Computed values

We ran r²SCAN+rVV10 on Cu2BaO4(001) surface (space group I4_1/a) (remark: may be polar) and found that its surface energy is 1.62 J/m2.
We ran HSE06 + spin-orbit coupling on the AlxGa1−xSb (x = 0.6875)/Al0.25Ga0.75As0.0625Sb0.9375 interface (substrate: InAs(001)) and found that its electron barrier from the first layer into the second is -0.291 eV, its hole barrier from the first layer into the second is -0.145 eV, its calculated first layer's gap is 1.298 eV and its calculated second layer's gap is 0.861 eV.
When Au at the Pd position (site 1 of 2) in TiAl3-type InPd3 (1 of 24 replaced) is calculated with optPBE-vdW (remark: doubtful: it includes the strain energy of another functional's geometry), the substitution energy is 0.07 eV.
When ReAlGe (space group P4/nmm) is calculated with DFT-LDA, the calculated smallest direct gap is 0.853 eV.